Task: estimate the GFN1-xTB (tight binding) result for Ga3AlN4 [I-42m].
Answer: unit cell volume (16 atoms) 204.1 Å³

Q: What does PBEsol give for tetragonal PdNiSb4 [No. 123]?
A: The unit cell volume (6 atoms) is 133.0 Å³.

Task: estimate the PBEsol result for tetragonal Na3MnO4 [No. 121].
Answer: volume of the unit cell 217.7 Å³ and number of atoms in the cell 16

Task: estimate the r²SCAN+rVV10 result for orthorhombic AgSb [No. 63].
Answer: volume of the unit cell (Z = 4) 178.9 Å³

Task: estimate the LDA result for monoclinic SrTa2O6 [No. 12].
Answer: unit cell volume (18 atoms) 252.2 Å³

Q: What does r2SCAN give for cubic KIrHg3 [No. 221]?
A: The unit-cell volume (5 atoms) is 145.3 Å³ and the volume per atom is 29.07 Å³.

Q: What does SG4 give for Zr3HfCN3 [I4mm]?
A: The conventional cell volume is 190.3 Å³ and the number of atoms in the cell is 16.

Q: What does LDA give for HgMgS2 [R3m]?
A: The volume of the unit cell (hexagonal axes) is 278.5 Å³ and the number of formula units Z is 3.

Q: What does PBEsol give for monoclinic TiGeSi4N8 [No. 6]?
A: The unit cell volume (14 atoms) is 158.2 Å³ and the volume per atom is 11.30 Å³.

Q: What does PBEsol give for NaLaMgTeO6 [P21]?
A: The volume of the unit cell is 242.6 Å³ and the number of formula units Z is 2.

Q: What does LDA give for monoclinic ordered Sn0.25Ge0.5Si0.25O2 [No. 12]?
A: The volume of the unit cell (24 atoms) is 225.9 Å³.

Task: estimate the MS1 result for tetragonal TiS [No. 109].
Answer: unit cell volume 119.1 Å³ and number of formula units Z 4

Task: estimate the PBE result for trigonal Pb3SeTe2 [No. 164].
Answer: conventional cell volume (Z = 1) 200.7 Å³

Q: What does r2SCAN give for cubic Ba3SrTi2Tc2O12 [No. 224]?
A: The cell volume is 510.0 Å³ and the number of formula units Z is 2.

Task: estimate the LDA result for tetragonal PtNiAl2 [No. 119].
Answer: cell volume (8 atoms) 102.5 Å³

Task: estimate the PET-MAD-S 1.6 (machine-learned potential) result for orthorhombic TlPbI3 [No. 63].
Answer: cell volume 844.4 Å³ and number of formula units Z 4

Task: estimate the r²SCAN+rVV10 result for orthorhombic Rb2CrSe3 [No. 63].
Answer: volume of the conventional unit cell (24 atoms) 725.8 Å³ and volume per atom 30.24 Å³

Q: What does PBEsol give for trigonal AuPd4In [No. 156]?
A: The unit cell volume is 95.74 Å³ and the number of formula units Z is 1.

Q: What does LDA give for tetragonal ZnPbBi2 [No. 123]?
A: The cell volume V (Z = 1) is 104.8 Å³.

Q: What does r2SCAN give for orthorhombic TaMoCo2 [No. 65]?
A: The unit cell volume is 105.9 Å³ and the number of formula units Z is 2.

Task: estimate the r2SCAN result for Ti3BeGe4Sb2 [P4/nmm].
Answer: unit cell volume (Z = 4) 674.8 Å³

Task: estimate the r²SCAN+D3(BJ) result for tetragonal LaBiAl2O6 [No. 132].
Answer: unit cell volume 214.1 Å³ and number of formula units Z 2

Task: estimate the r2SCAN result for trigonal Ti3Ta2C4 [No. 164].
Answer: volume of the conventional unit cell 102.4 Å³ and number of formula units Z 1

Task: estimate the optB88-vdW result for BaSrAgGe [R3m].
Answer: unit-cell volume (hexagonal axes, Z = 3) 456.9 Å³

Q: What does PBEsol give for monoclinic Ag2HgSiSe3Te [No. 8]?
A: The cell volume (16 atoms) is 422.0 Å³.

Task: estimate the MACE-MPA-0+D3(BJ) (machine-learned potential) result for tetragonal LaNbO4 [No. 115].
Answer: cell volume V (6 atoms) 74.61 Å³

Task: estimate the PBEsol result for trigonal Mo3MnGa2C2 [No. 156].
Answer: unit cell volume (Z = 1) 99.30 Å³

Task: estimate the Stillinger-Weber (force field) result for trigonal Zn6S3SeTe2 [No. 156].
Answer: conventional cell volume (Z = 1) 280.6 Å³

Task: estimate the PBEsol result for hexagonal Y2Ni2Te [No. 187].
Answer: cell volume (Z = 1) 107.3 Å³

Q: What does PBEsol give for tetragonal Pb2ScNbO6 [No. 123]?
A: The volume of the conventional unit cell (10 atoms) is 132.6 Å³ and the volume per atom is 13.26 Å³.

Q: What does HSE06 give for TlY2CuS4 [Cmcm]?
A: The unit-cell volume (Z = 4) is 739.5 Å³ and the volume per atom is 23.11 Å³.

Q: What does SevenNet-l3i5 (machine-learned potential) give for tetragonal ZrSnO4 [No. 119]?
A: The cell volume (Z = 2) is 175.0 Å³.